Computed values

r2SCAN+rVV10 run on In3Se2 (R-3m) finished: unit-cell volume (hexagonal axes, Z = 3) = 450.9 Å³
PBEsol run on SnPbSe2 (R-3m) finished: volume of the conventional unit cell (hexagonal axes, Z = 3) = 326.7 Å³
r²SCAN run on Tl2Ti2O7 (Pnma) finished: unit-cell volume (Z = 4) = 523.2 Å³, volume per atom = 11.89 Å³
SCAN+rVV10 run on Ga2InP2As (Cm) finished: cell volume (12 atoms) = 270.7 Å³, volume per atom = 22.56 Å³
LDA run on RhCa2 (I4/mcm) finished: unit cell volume (Z = 4) = 285.7 Å³, volume per atom = 23.81 Å³
MACE-MPA-0 (machine-learned potential) run on Zn3Mg2S4Se (Cm) finished: volume of the conventional unit cell = 441.7 Å³, number of formula units Z = 2
PBEsol run on ordered Mg0.5Cd0.5S (P3m1) finished: unit-cell volume (4 atoms) = 94.76 Å³
SevenNet-l3i5 (machine-learned potential) run on 2H-GaCuO2 (P6_3/mmc) finished: volume of the unit cell = 90.80 Å³, number of formula units Z = 2, volume per atom = 11.35 Å³
r²SCAN run on Bi2Tl3K3 (Cmcm) finished: cell volume (Z = 4) = 1308 Å³, volume per atom = 40.89 Å³
PBE run on Sn4S5SeTe2 (Cm) finished: unit cell volume (24 atoms) = 665.0 Å³
r²SCAN run on PbTiGeO5 (C2/c) finished: unit cell volume (32 atoms) = 416.6 Å³
r2SCAN+U+rVV10 run on SnMnCs2Cl6 (Fm-3m) finished: unit cell volume = 1192 Å³, number of formula units Z = 4
PBE run on Nb2CS MAX phase finished: unit cell volume = 110.3 Å³, number of formula units Z = 2, volume per atom = 13.79 Å³
PET-MAD-S 1.6 (machine-learned potential) run on AgAu4Nb (P4/mmm) finished: unit cell volume (Z = 1) = 106.5 Å³
r²SCAN run on Fe5As (Cmmm) (remark: doubtful: it relaxed to a cell whose proportions differ from the given one's by over 8%) finished: volume of the unit cell = 147.5 Å³, number of atoms in the cell = 12
HSE06 run on Heusler AlCu2Ti finished: cell volume V (Z = 4) = 216.6 Å³